Simulation summary

At the r²SCAN level, TiGeSb (100) (P4/nmm, No. 129) (terminated by TiGeSb over TiGeSb) shows an outward relaxation of surface Ti atoms relative to the slab center of -0.16 Å, an outward relaxation of surface Ge atoms relative to the slab center of 0.02 Å and an outward relaxation of surface Sb atoms relative to the slab center of 0.06 Å.
According to r²SCAN, the (010) surface of V2Al5Ge5 (Cmcm) (ending in Al over Ge and 2 Al) has an outward relaxation of surface Al atoms relative to the slab center of -0.13 Å.
At the r2SCAN+rVV10 level, C$_{18}$H$_{36}$La$_{2}$O$_{18}$S$_{6}$ (01$\bar{1}$) (P$\bar{1}$, No. 2) (terminated by H (out of CH$_{2}$) over H (out of H$_{2}$S), half a plane of H, HS (out of H$_{2}$S), O, CH (out of CH$_{2}$) and CO) shows an outward relaxation of surface H atoms relative to the slab center of 0.06 Å.
At the r²SCAN level, the (110) surface of CaMgB14 (Imma) (ending in half a plane of Mg over 2 B) shows an outward relaxation of surface Mg atoms relative to the slab center of 0.19 Å.
At the r²SCAN level, Cs$_{3}$NpO$_{4}$(OH)$_{2}$·3H$_{2}$O (111) (C2/c, No. 15) (terminated by H (out of OH) over O (out of OH), H (out of OH), CsH, H, O (out of OH) and OH) shows an outward relaxation of surface H atoms relative to the slab center of -0.52 Å.
At the r2SCAN+rVV10 level, a (11$\bar{2}$0) slab of terbium iron iodide Tb$_{7}$FeI$_{12}$ (R$\bar{3}$, No. 148) (terminated by I over I) shows an outward relaxation of surface I atoms relative to the slab center of -0.07 Å.
According to r²SCAN, Sc$_{5}$SbSe$_{5}$ (010) (C2/m, No. 12) (terminated by Sc$_{5}$SbSe$_{5}$ over Sc$_{5}$SbSe$_{5}$) has an outward relaxation of surface Sb atoms relative to the slab center of 0.41 Å.
At the r²SCAN level, Heusler Ni$_{2}$MnSn (100) (terminated by half a plane of Ni over MnSn) shows an outward relaxation of surface Ni atoms relative to the slab center of -0.37 Å.
At the r2SCAN+rVV10 level, a (05$\bar{5}$4) slab of barium gadolinium indium sulfide Ba$_{3}$GdInS$_{6}$ (R$\bar{3}$c, No. 167) (terminated by S over S and S) shows an outward relaxation of surface S atoms relative to the slab center of 0.00 Å.
At the r²SCAN level, a (0001) slab of scandium bismuth selenide Sc$_{2}$BiSe (R$\bar{3}$m, No. 166) (terminated by half a plane of Se over Sc) shows an outward relaxation of surface Se atoms relative to the slab center of -0.10 Å.
At the r²SCAN level, a (0001) slab of thulium copper silicide TmCuSi (P6$_{3}$/mmc, No. 194) (terminated by half a plane of Tm over CuSi) shows an outward relaxation of surface Tm atoms relative to the slab center of -0.33 Å.
At the r²SCAN level, potassium dodecafluoro-closo-dodecaborate (011) (C2/c, No. 15) (terminated by F (out of B$_{2}$F) over half a plane of F, F (out of 3 F), B, B, BF, F, 2 F (out of 3 F), half a plane of F, 2 B (out of B$_{2}$F) and BF) shows an outward relaxation of surface F atoms relative to the slab center of 0.02 Å.